Zr$_{6}$AlO (space group R$\bar{3}$, no. 148) by r²SCAN → ε″ (interband, 3 eV) 16, ε″ (interband, 5 eV) 7.6
La$_{3}$Pt$_{4}$Au$_{2}$ (space group C2/m, no. 12) by r²SCAN → ε″ (interband, 3 eV) 16, ε″ (interband, 5 eV) 7.4
La$_{8}$P$_{3}$Se$_{4}$F (space group R$\bar{3}$m, no. 166) by r2SCAN+rVV10 → ε″ (interband, 0.5 eV) 65, ε″ (interband, 0.75 eV) 18, ε″ (interband, 1 eV) 6.5, ε″ (interband, 1.25 eV) 4.1, ε″ (interband, 1.5 eV) 2.8, ε″ (interband, 2 eV) 1.6
Rh$_{5}$Zn$_{6}$ (space group Immm, no. 71) by r²SCAN → ε″ (interband, 3 eV) 10, ε″ (interband, 5 eV) 7.1
ZrTaNb14 (space group Cmmm) by r²SCAN → ε″ (interband, 0.5 eV) 92, ε″ (interband, 0.75 eV) 28, ε″ (interband, 1 eV) 17, ε″ (interband, 1.25 eV) 15, ε″ (interband, 1.5 eV) 15, ε″ (interband, 2 eV) 15
Mg$_{3}$ZnIn$_{3}$ (space group Cmmm, no. 65) by r²SCAN → ε″ (interband, 0.5 eV) 187, ε″ (interband, 0.75 eV) 98, ε″ (interband, 1 eV) 46, ε″ (interband, 1.25 eV) 31, ε″ (interband, 1.5 eV) 20, ε″ (interband, 2 eV) 14
FrPbSn (space group P4/nmm, no. 129) by r²SCAN → ε″ (interband, 0.5 eV) 22, ε″ (interband, 0.75 eV) 15, ε″ (interband, 1 eV) 8.1, ε″ (interband, 1.25 eV) 7.9, ε″ (interband, 1.5 eV) 8.1, ε″ (interband, 2 eV) 6.5
LaPd$_{2}$Al$_{8}$ (space group C2/m, no. 12) by r²SCAN → ε″ (interband, 3 eV) 18, ε″ (interband, 5 eV) 7.0